{"formula": "Ru5Si3", "sg": "Pbam, no. 55", "xc": "r2SCAN meta-GGA", "lowest Grüneisen coefficient of Brillouin-zone-centre vibrations with frequencies exceeding 50 cm⁻¹": -0.62, "mode Grüneisen parameter γi for the highest zone-centre optical mode": 1.54, "frequency shift per unit pressure of the highest Gamma-point phonon [cm⁻¹ per GPa]": 2.48, "ω_max(Γ) without LO-TO splitting [cm⁻¹]": 421, "pressure coefficient of the highest-frequency Raman mode [cm⁻¹ per GPa]": 1.96, "B (hydrostatic compression) [GPa]": 261}